compound  space group  theory  result
BaPtCuZn  R3m  r2SCAN  unscreened free-carrier plasma energy ħω_p 4.20 eV; smallest principal value of unscreened ħω_p 2.32 eV; position of the lowest plasmon resonance 6.48 eV; plasmonic FOM (−Re ε/Im ε) at 633 nm 0.50; total solar absorptance of an opaque surface 41 %; light transmittance τ_v of a 10 nm layer 41 %
ZrNi₄Cd  F-43m  r2SCAN  unscreened free-carrier plasma energy ħω_p 2.87 eV; position of the lowest plasmon resonance 8.11 eV; plasmonic FOM (−Re ε/Im ε) at 633 nm 0.45; total solar absorptance of an opaque surface 38 %; light transmittance τ_v of a 10 nm layer 29 %; average interband ε₂ between 800 and 2500 nm 61
La₂O  P4/mmm  r2SCAN  unscreened free-carrier plasma energy ħω_p 5.30 eV; smallest principal value of unscreened ħω_p 5.23 eV; position of the lowest plasmon resonance 12.20 eV; plasmonic FOM (−Re ε/Im ε) at 633 nm 1.1; total solar absorptance of an opaque surface 28 %; light transmittance τ_v of a 10 nm layer 35 %
BaRuInGa₂  P4/mmm  r2SCAN  unscreened free-carrier plasma energy ħω_p 2.92 eV; smallest principal value of unscreened ħω_p 2.39 eV; position of the lowest plasmon resonance 12.00 eV; threshold photon energy ħω_ib for interband absorption 0.59 eV; total solar absorptance of an opaque surface 57 %; light transmittance τ_v of a 10 nm layer 26 %
La₂ZnAs₄  I-4m2  r2SCAN  unscreened free-carrier plasma energy ħω_p 4.48 eV; smallest principal value of unscreened ħω_p 0.52 eV; position of the lowest plasmon resonance 14.68 eV; total solar absorptance of an opaque surface 51 %; light transmittance τ_v of a 10 nm layer 45 %; bandwidth of hyperbolic dispersion 1.18 eV
YGa₆Al  P4/mmm  r2SCAN  unscreened free-carrier plasma energy ħω_p 6.54 eV; smallest principal value of unscreened ħω_p 6.35 eV; position of the lowest plasmon resonance 14.09 eV; plasmonic FOM (−Re ε/Im ε) at 633 nm 1.1; total solar absorptance of an opaque surface 19 %; light transmittance τ_v of a 10 nm layer 9 %
LaNi₄Al₆  P-6m2  r2SCAN  unscreened free-carrier plasma energy ħω_p 4.36 eV; smallest principal value of unscreened ħω_p 3.46 eV; position of the lowest plasmon resonance 15.44 eV; plasmonic FOM (−Re ε/Im ε) at 633 nm 0.21; total solar absorptance of an opaque surface 39 %; light transmittance τ_v of a 10 nm layer 27 %
Sc₂Ni  Fd-3m  r2SCAN  unscreened free-carrier plasma energy ħω_p 1.30 eV; position of the lowest plasmon resonance 13.10 eV; total solar absorptance of an opaque surface 45 %; light transmittance τ_v of a 10 nm layer 20 %; average interband ε₂ between 800 and 2500 nm 36